Calculated properties

We ran r2SCAN+rVV10 on CeBr<sub>3</sub>F [Pmma, #51] and found that its electron m* (∥ a) is 8.2 m_0 and its m<sub>e</sub>*[010] is 32 m_0.
We ran r2SCAN+rVV10 on C<sub>16</sub>H<sub>14</sub>O<sub>4</sub>S [P-1, #2] and found that its effective electron mass at 16° to the [101] direction is 19 m_0, its electron mass in a direction 23° away from the perpendicular to the b–c plane is 36 m_0 and its electron effective mass m* along a direction tilted 13° from the reciprocal axis b* is 42 m_0.